r2SCAN meta-GGA predicts that rhombohedral Mo₆Al₇ in R-3m, No. 166 has a formation energy of -0.1 eV per atom.

MACE-MPA-0 (machine-learned potential) gives cubic AuCaBi a formation energy of -0.7 eV per atom.

r2SCAN meta-GGA predicts that orthorhombic Sr₄TeSe₃ in Imma, No. 74 has a formation energy of -2.3 eV per atom.

PET-OMat-S (machine-learned potential) gives tetragonal BaAg₂SbSi in I4mm, No. 107 a formation energy of -0.4 eV per atom.

r2SCAN meta-GGA predicts that InAlSb2 in P-4m2 has a formation energy of -0.3 eV per atom.

GGA-PBEsol gives monoclinic Ag₅BiO₅ in C2/m, No. 12 a formation energy of -0.3 eV per atom.

r2SCAN meta-GGA gives orthorhombic FeNi₂ in Immm, No. 71 a formation energy of -0.1 eV per atom.

r2SCAN meta-GGA gives Mg8Ir2Bi in Cm a formation energy of -0.2 eV per atom.

r2SCAN meta-GGA predicts that orthorhombic Sr₃Pd₂Sn₃ in Cmcm, No. 63 has a formation energy of -0.8 eV per atom.

r2SCAN+D3 predicts that cubic Cd₄As₂Br₃ in Pa-3, No. 205 has a formation energy of -0.6 eV per atom.

r2SCAN meta-GGA gives orthorhombic Tm₂OsB₆ in Pbam, No. 55 a formation energy of -0.8 eV per atom.

r2SCAN meta-GGA gives monoclinic Fr₂Ga₂Bi₂O in C2/m, No. 12 a formation energy of -0.7 eV per atom.

DFT-LDA predicts that Ta4CN3 in P-6m2 (remark: doubtful: it includes the strain energy of another functional's geometry) has a formation energy of -1.3 eV per atom.

HSE06 hybrid DFT gives SrHfPb2O6 in P4mm a formation energy of -2.2 eV per atom.

r2SCAN+rVV10 predicts that rhombohedral (OF₃)(PF₆) in R3, No. 146 has a formation energy of -1.5 eV per atom.

r2SCAN meta-GGA gives PKU-5 (Al4B6O15) a formation energy of -2.9 eV per atom.

r2SCAN meta-GGA predicts that monoclinic MgCd₄O₅ in C2/m, No. 12 has a formation energy of -1.6 eV per atom.

r2SCAN+rVV10 gives orthorhombic Y₅GaBi₂ in Pnma, No. 62 a formation energy of -0.8 eV per atom.

GGA-PBEsol predicts that rhombohedral CaIn₂GeO₆ in R-3, No. 148 has a formation energy of -2.0 eV per atom.

r2SCAN+rVV10 gives Tl2MgSnTe4 in I-42m a formation energy of -0.5 eV per atom.

r2SCAN meta-GGA predicts that tetragonal Cd₉O₂S₇ in P-4m2, No. 115 has a formation energy of -0.9 eV per atom.

r2SCAN+rVV10 predicts that Tl2SrI8 in C2/m has a formation energy of -0.7 eV per atom.

r2SCAN+rVV10 predicts that monoclinic TiSe₃ (titanium triselenide) in P2₁/m, No. 11 has a formation energy of -1.0 eV per atom.

MS-B86bl predicts that monoclinic SnWSSe₃ in Pm, No. 6 (remark: doubtful: it includes the strain energy of another functional's geometry) has a formation energy of -0.2 eV per atom.

DFT-LDA predicts that monoclinic Zn₂HgP₆F₆ in C2/m, No. 12 (remark: doubtful: it includes the strain energy of another functional's geometry) has a formation energy of -1.2 eV per atom.

r2SCAN+rVV10 gives Rb2Sb4S7 in P-1 a formation energy of -0.7 eV per atom.

r2SCAN meta-GGA gives perovskite dysprosium indate a formation energy of -2.8 eV per atom.

GGA-PBEsol gives trigonal Ba₂NiPtS₆ in P3m1, No. 156 a formation energy of -1.0 eV per atom.

AM05 predicts that monoclinic Ge₄C in C2/m, No. 12 (remark: doubtful: it includes the strain energy of another functional's geometry) has a formation energy of 0.4 eV per atom.

r2SCAN meta-GGA gives tetragonal Y₂Pd₄Pt₂B in P4/mmm, No. 123 a formation energy of -0.9 eV per atom.

r2SCAN meta-GGA predicts that tetragonal Ti₂Ta₅Nb in I4/mmm, No. 139 has a formation energy of 0.1 eV per atom.

r2SCAN+rVV10 gives SbSe2 in C2/m (remark: doubtful: it includes the strain energy of another functional's geometry) a formation energy of -0.2 eV per atom.